Simulation summary

crystal	space group	functional	result
zinc-blende AlSb	-	MACE-MPA-0+D3(BJ) (machine-learned potential)	conventional cell volume (Z = 4) 231.4 Å³; volume per atom 28.93 Å³
Zn2AgGa	P4/mmm	DFT (LDA)	conventional cell volume 59.70 Å³; number of formula units Z 1; volume per atom 14.93 Å³